First-principles data

* Al10CuMo4Ni (space group Pmmm, no. 47), V_{Mo}^{0} center (site 2 of 3), supercell size: 32 atoms, reference: pure elements: SevenNet-l3i5 (machine-learned potential) energy of formation 1.21 eV
* Sc5Ir6Sn (space group C2/m), neutral B interstitial, 24-atom cell, from the pure elements: optB88-vdW (remark: doubtful: it includes the strain energy of another functional's geometry) energy of formation 2.04 eV
* Ba5InAl5 (space group P-6m2), neutral C interstitial, 33-atom cell, from the pure elements: PET-OMat-S (machine-learned potential) energy of formation 1.50 eV
* Sc4SiZn3 (space group R-3m, no. 166), Sc_{Zn}^{0} center (next to 8 Sc, 3 Si and 3 Zn), supercell size: 32 atoms, reference: pure elements: LDA (remark: doubtful: it includes the strain energy of another functional's geometry) energy of formation 0.98 eV
* Al3FeRh2 (space group P4/mmm, no. 123), V_{Fe}^{0} center, supercell size: 24 atoms, reference: pure elements: PET-OMat-S (machine-learned potential) energy of formation 1.05 eV
* PtS2SnTe2 (space group Pm, no. 6), Te_{i}^{0} center, supercell size: 24 atoms, reference: pure elements: rev-vdW-DF2 (remark: doubtful: it includes the strain energy of another functional's geometry) energy of formation 2.38 eV
* Heusler AlPd2Zr, V_{Zr}^{0} center, under zirconium-rich conditions: r²SCAN energy of formation 1.96 eV
* Al4BaO7 (space group Pmn2_1, no. 31), V_{O}^{0} center, 4b position, fractional coordinates (0.13, 0.73, 0.83), oxygen-rich conditions: r²SCAN energy of formation 6.20 eV
* AuC2SnZr4 (space group P-6m2, no. 187), C_{i}^{0} center, supercell size: 32 atoms, reference: pure elements: AM05 (remark: doubtful: it includes the strain energy of another functional's geometry) energy of formation 0.85 eV
* monoclinic C5V6 (space group C2/m, no. 12), v_{C}^{0} center (site 1 of 3), supercell size: 33 atoms, chemical potential limit: C-rich: MACE-MPA-0 (machine-learned potential) energy of formation 1.14 eV
* ordered CoGa0.5Al0.5 (space group P4/mmm, no. 123), V_{Ga}^{0} center, under gallium-rich conditions: r²SCAN (remark: ends as Co on Ga's site beside a vacancy of Co) energy of formation 1.85 eV
* Ag3CuIn4Te8 (space group P-4, no. 81), V_{Te}^{0} center, Wyckoff site 4h, x = 0.24, y = 0.25, z = 0.13, tellurium-rich growth: r2SCAN+rVV10 energy of formation 2.01 eV